Crystal & Symmetry & System & Method & Remark & Result \\
\hline
CuSc3O6 & R3 & - & harmonic phonons (r2SCAN, with PBEsol+U's Born charges) & - & ratio of the frequencies just above and just below the lowest phonon gap in r2SCAN (1 for a gapless spectrum) 1; r2SCAN ZPE 66.9 meV atom⁻¹; harmonic vibrational entropy at 298 K from r2SCAN 168 J/(mol K); molar heat capacity at constant volume at 298 K (harmonic, r²SCAN) 192 J/(mol K) \\
HfPdAgZn & F-43m & - & DFT-r2SCAN & - & hull distance 113 meV atom⁻¹; E$_{coh}$ 4.03 eV atom⁻¹; density of states at the Fermi energy 0.56 per eV per atom; Sommerfeld parameter γ from the bare DOS at E$_F$ 5.28 mJ/(mol K²); ρ 11.42 g/cm³; heat of formation with spin-orbit effects included -0.326 eV atom⁻¹ \\
rhombohedral PtNiGe$_2$Si$_2$ & R-3m & -1.2% strain applied along the [0001] axis & PBEsol+DMFT & - & electronic specific heat coefficient 4.746 mJ/(mol K²) \\
orthorhombic CuAg$_9$ & Cmmm & - & DFT-r2SCAN & - & hull distance 40 meV atom⁻¹; E$_{coh}$ 2.93 eV atom⁻¹; density of states at the Fermi energy 0.28 per eV per atom; Sommerfeld parameter γ from the bare DOS at E$_F$ 6.5 mJ/(mol K²); ρ 10.26 g/cm³ \\
CsLiSeO4 & P31c & - & DFT-r2SCAN & - & constant-volume heat capacity at 50 K 45.5 J/(mol K); constant-volume heat capacity at 100 K 73.5 J/(mol K); constant-volume heat capacity at 200 K 111.3 J/(mol K); constant-volume heat capacity at 298 K 132.3 J/(mol K); constant-volume heat capacity at 600 K 159.6 J/(mol K); constant-volume heat capacity at 1000 K 168.7 J/(mol K) \\
monoclinic Lu$_2$O$_2$(O$_2$) & C2/m & - & DFT-r2SCAN & - & constant-volume heat capacity at 50 K 19.2 J/(mol K); constant-volume heat capacity at 100 K 48.6 J/(mol K); constant-volume heat capacity at 200 K 94.2 J/(mol K); constant-volume heat capacity at 298 K 117.0 J/(mol K); constant-volume heat capacity at 600 K 139.2 J/(mol K); constant-volume heat capacity at 1000 K 145.8 J/(mol K) \\
orthorhombic Co$_2$O & Pnnm & at the lattice parameters of Co$_2$N & PBEsol+DMFT & - & electronic specific heat coefficient 39.84 mJ/(mol K²) \\
Li6AuCd5 & Immm & - & DFT-r2SCAN & - & hull distance 24 meV atom⁻¹; E$_{coh}$ 1.81 eV atom⁻¹; density of states at the Fermi energy 0.29 per eV per atom; Sommerfeld parameter γ from the bare DOS at E$_F$ 8.3 mJ/(mol K²); ρ 6.45 g/cm³; heat of formation with spin-orbit effects included -0.295 eV atom⁻¹ \\
non-crystalline Al$_2$O$_3$–SiO$_2$–ZrO$_2$ (53.8 mol% Al$_2$O$_3$, 38.5 mol% SiO$_2$, 7.7 mol% ZrO$_2$) & - & - & r2SCAN+rVV10 & a learned potential made the glass & phonon entropy S$_{ph}$ (T = 300 K) 1.64 k_B per atom; zero point energy E$_{ZP}$ 93.8 meV atom⁻¹ \\
YSc2SnN & P4/mmm & - & DFT-r2SCAN & - & hull distance 99 meV atom⁻¹; E$_{coh}$ 5.28 eV atom⁻¹; density of states at the Fermi energy 0.68 per eV per atom; Sommerfeld parameter γ from the bare DOS at E$_F$ 8.05 mJ/(mol K²); ρ 5.41 g/cm³; heat of formation with spin-orbit effects included -1.233 eV atom⁻¹ \\
wurtz-stannite Ag$_2$ZnSiS$_4$ & - & - & DFT-r2SCAN & - & vibrational entropy S$_{vib}$ at T = 50 K 44.8 J/(mol K); vibrational entropy S$_{vib}$ at T = 100 K 102.4 J/(mol K); vibrational entropy S$_{vib}$ at T = 200 K 195.2 J/(mol K); vibrational entropy S$_{vib}$ at T = 298 K 262.4 J/(mol K); vibrational entropy S$_{vib}$ at T = 600 K 392.8 J/(mol K); vibrational entropy S$_{vib}$ at T = 1000 K 492.8 J/(mol K) \\
orthorhombic Nb$_{11}$W & Immm & - & DFT-r2SCAN & - & hull distance 5 meV atom⁻¹; E$_{coh}$ 6.56 eV atom⁻¹; density of states at the Fermi energy 1.23 per eV per atom; Sommerfeld parameter γ from the bare DOS at E$_F$ 34.7 mJ/(mol K²); ρ 9.37 g/cm³; heat of formation with spin-orbit effects included -0.002 eV atom⁻¹ \\